Calculated properties

crystal & symmetry & case & theory & remark & result & measured \\
\hline
Ba$_{3}$SeS$_{2}$ & P$\bar{3}$m1, trigonal & 600 K & r2SCAN+rVV10 & - & κ$_{ph}$ 2.3 W/m-K; isotopically pure κ$_{ph}$ 2.3 W/m-K; lattice thermal conductivity κ$_{L}$ for 100 nm grains 1.7 W/m-K; lattice thermal diffusivity 1.9 mm²/s; constant-volume heat capacity 1.22 MJ/(m³ K); heat-capacity-weighted anharmonic linewidth-to-frequency ratio in percent 4.6 & - \\
Al(SO4)F & C2/c & at 600 K & r2SCAN & - & κ$_{ph}$ 3.6 W/m-K; isotopically pure κ$_{ph}$ 3.6 W/m-K; lattice thermal conductivity κ$_{L}$ for 100 nm grains 3.4 W/m-K; lattice thermal diffusivity 1.1 mm²/s; constant-volume heat capacity 3.21 MJ/(m³ K); heat-capacity-weighted anharmonic linewidth-to-frequency ratio in percent 3.5 & - \\
CsIO3 & Pmn21 & at 300 K & r2SCAN & - & phonon thermal conductivity along the a axis 0.96 W/m-K; κ$_{L}$ along b 0.93 W/m-K; lattice part of the thermal conductivity along c 0.81 W/m-K & - \\
Pr$_{2}$Cu$_{2}$O$_{5}$ (praseodymium copper oxide) & Pbam, orthorhombic & 300 K & r2SCAN & - & κ$_{ph}$ 2.7 W/m-K; isotopically pure κ$_{ph}$ 2.7 W/m-K; lattice thermal conductivity κ$_{L}$ for 100 nm grains 2.3 W/m-K; lattice thermal diffusivity 0.96 mm²/s; constant-volume heat capacity 2.84 MJ/(m³ K); heat-capacity-weighted anharmonic linewidth-to-frequency ratio in percent 4.5 & - \\
LaCuSeS & P21/c & at 300 K & r2SCAN & - & phonon thermal conductivity along the a axis 1.2 W/m-K; κ$_{L}$ along b 1.7 W/m-K; lattice part of the thermal conductivity along c 1.4 W/m-K & - \\
Nb$_{2}$O$_{5}$ (niobium oxide) & P2$_{1}$2$_{1}$2$_{1}$, orthorhombic & 600 K & r2SCAN & - & phonon thermal conductivity along the a axis 1.9 W/m-K; κ$_{L}$ along b 1.4 W/m-K; lattice part of the thermal conductivity along c 1.8 W/m-K & - \\
RbAgO & I4/mmm & at 300 K & r2SCAN & - & κ$_{ph}$ 1.9 W/m-K; isotopically pure κ$_{ph}$ 1.9 W/m-K; lattice thermal conductivity κ$_{L}$ for 100 nm grains 1.5 W/m-K; lattice thermal diffusivity 1.3 mm²/s; constant-volume heat capacity 1.54 MJ/(m³ K); heat-capacity-weighted anharmonic linewidth-to-frequency ratio in percent 2.8 & - \\
Al5O3N3 & Pmm2 & at 300 K & r2SCAN & - & κ$_{ph}$ 82 W/m-K; isotopically pure κ$_{ph}$ 82 W/m-K; lattice thermal conductivity κ$_{L}$ for 100 nm grains 37 W/m-K; lattice thermal diffusivity 36 mm²/s; constant-volume heat capacity 2.27 MJ/(m³ K); heat-capacity-weighted anharmonic linewidth-to-frequency ratio in percent 0.31 & - \\
BiSbTe & Pnma & at 600 K & r2SCAN+rVV10 & - & phonon thermal conductivity along the a axis 0.46 W/m-K; κ$_{L}$ along b 0.98 W/m-K; lattice part of the thermal conductivity along c 0.31 W/m-K & - \\
CrSbS & P213 & at 300 K & r2SCAN & - & κ$_{ph}$ 12 W/m-K; isotopically pure κ$_{ph}$ 12 W/m-K; lattice thermal conductivity κ$_{L}$ for 100 nm grains 5.8 W/m-K; lattice thermal diffusivity 6.3 mm²/s; constant-volume heat capacity 1.90 MJ/(m³ K); heat-capacity-weighted anharmonic linewidth-to-frequency ratio in percent 0.46 & - \\
Zn$_{3}$TeS$_{2}$ & Cc, monoclinic & 300 K & r2SCAN & - & κ$_{ph}$ 14 W/m-K; isotopically pure κ$_{ph}$ 14 W/m-K; lattice thermal conductivity κ$_{L}$ for 100 nm grains 4.9 W/m-K; lattice thermal diffusivity 7.9 mm²/s; constant-volume heat capacity 1.72 MJ/(m³ K); heat-capacity-weighted anharmonic linewidth-to-frequency ratio in percent 1.7 & - \\
CuMn$_{3}$Sn$_{2}$S$_{8}$ (copper manganese tin sulfide) & R3m, rhombohedral & 300 K & r2SCAN & metallic, and in good metals electrons carry most of the heat; the lattice part leaves out scattering by electrons, so may be too high & κ$_{ph}$ 3.4 W/m-K; isotopically pure κ$_{ph}$ 3.4 W/m-K; lattice thermal conductivity κ$_{L}$ for 100 nm grains 2.1 W/m-K; lattice thermal diffusivity 1.8 mm²/s; constant-volume heat capacity 1.90 MJ/(m³ K); heat-capacity-weighted anharmonic linewidth-to-frequency ratio in percent 2.7 & - \\
monoclinic HfO$_{2}$ & P2$_{1}$/c, monoclinic & 300 K & r2SCAN & - & κ$_{ph}$ 12 W/m-K; isotopically pure κ$_{ph}$ 12 W/m-K; lattice thermal conductivity κ$_{L}$ for 100 nm grains 8.3 W/m-K; lattice thermal diffusivity 4.5 mm²/s; constant-volume heat capacity 2.72 MJ/(m³ K); heat-capacity-weighted anharmonic linewidth-to-frequency ratio in percent 1.4 & thermal conductivity 1.14 W/(m K) (monoclinic) \\
ordered Sn$_{0.875}$Ge$_{0.125}$O$_{2}$ & Immm, orthorhombic & 600 K & r2SCAN & - & phonon thermal conductivity along the a axis 12 W/m-K; κ$_{L}$ along b 11 W/m-K; lattice part of the thermal conductivity along c 14 W/m-K & - \\
BaZrTeO$_{6}$ & P$\bar{3}$1c, trigonal & 300 K & r2SCAN & - & κ$_{ph}$ 3.9 W/m-K; isotopically pure κ$_{ph}$ 4.0 W/m-K; lattice thermal conductivity κ$_{L}$ for 100 nm grains 3.1 W/m-K; lattice thermal diffusivity 2.0 mm²/s; constant-volume heat capacity 1.95 MJ/(m³ K); heat-capacity-weighted anharmonic linewidth-to-frequency ratio in percent 1.5 & - \\
ordered Ba$_{0.5}$Sr$_{0.5}$ZnOSe & P3m1, trigonal & 300 K & r2SCAN & - & κ$_{ph}$ 3.6 W/m-K; isotopically pure κ$_{ph}$ 3.6 W/m-K; lattice thermal conductivity κ$_{L}$ for 100 nm grains 2.6 W/m-K; lattice thermal diffusivity 2.1 mm²/s; constant-volume heat capacity 1.73 MJ/(m³ K); heat-capacity-weighted anharmonic linewidth-to-frequency ratio in percent 1.7 & - \\